Computed values

DFT-r2SCAN predicts that rhombohedral plutonium monosulfide (PuS) (R-3m, No. 166) has a Drude plasma frequency of 0.78 eV, a root-mean-square Fermi velocity of 1.16 ×10⁵ m/s, an electrical resistivity times electron MFP of 114 ×10⁻¹⁶ Ω m², a minimum plasma frequency of 0.43 eV, a ħω_p (max) of 0.91 eV and a resistivity–mean free path product along the best axis of 89.9 ×10⁻¹⁶ Ω m².
r2SCAN+rVV10 predicts that monoclinic Bi6 Ir1 Pt1 (C2/m, No. 12) has a Drude plasma frequency of 2.48 eV, a root-mean-square Fermi velocity of 3.33 ×10⁵ m/s, an electrical resistivity times electron MFP of 30.5 ×10⁻¹⁶ Ω m², a minimum plasma frequency of 2.36 eV, a ħω_p (max) of 2.57 eV and a resistivity–mean free path product along the best axis of 29.0 ×10⁻¹⁶ Ω m².
DFT-r2SCAN predicts that La2Ni4Ga5 (Fmmm) has a Drude plasma frequency of 3.48 eV, a root-mean-square Fermi velocity of 4.36 ×10⁵ m/s, an electrical resistivity times electron MFP of 18.5 ×10⁻¹⁶ Ω m², a minimum plasma frequency of 2.64 eV, a ħω_p (max) of 3.96 eV and a resistivity–mean free path product along the best axis of 15.5 ×10⁻¹⁶ Ω m².
DFT-r2SCAN gives tetragonal Fe1 Ru1 Ta6 (I4/mmm, No. 139) a Drude plasma frequency of 4.34 eV, a root-mean-square Fermi velocity of 5.11 ×10⁵ m/s, an electrical resistivity times electron MFP of 14.8 ×10⁻¹⁶ Ω m², a minimum plasma frequency of 3.33 eV, a ħω_p (max) of 4.76 eV and a resistivity–mean free path product along the best axis of 12.4 ×10⁻¹⁶ Ω m².